hybrid DFT (HSE06) run on Pt4NiCu4 in No. 139 (remark: doubtful: it includes the strain energy of another functional's geometry) finished: formation energy = -0.10 eV per atom
DFT (r2SCAN) run on Ca3NiSn4 in No. 59 finished: states at the Fermi level = 0.52 per eV per atom
DFT (r2SCAN) run on NaLa2(CO3)3F in No. 187, at 300 kelvin finished: lattice thermal conductivity within one 100 nm grain (a) = 2.0 W/(m K), lattice thermal conductivity within one 100 nm grain (b) = 2.0 W/(m K)
DFT (r2SCAN) run on ThRhSi3 in No. 107 finished: root mean square Fermi speed = 0.58 ×10⁶ m/s, coupling weighted logarithmic mean phonon energy = 19 meV, coupling weighted root mean square phonon energy = 25 meV, lambda times mean square phonon energy = 270 meV², phonon energy below which half of lambda lies = 17 meV, highest phonon energy = 51 meV
DFT (PBEsol) run on NaCaP in F-43m finished: formation energy = -0.81 eV per atom
DFT (r2SCAN) run on Rb2KF6 in No. 6 finished: mean electron effective mass = 5.50 electron masses
PET-OMAD-S (machine-learned potential) run on TiMo2TaSi4 in No. 25, +1.5% axial strain in the [010] direction (remark: without LO-TO splitting) finished: highest zone-center phonon frequency = 419 cm⁻¹
r2SCAN+U shifted to the HSE06 gap run on NiTi3Sn2(PO4)6 in No. 146 finished: refractive index at 589 nm (across c) = 1.93, refractive index at 589 nm (along c) = 1.96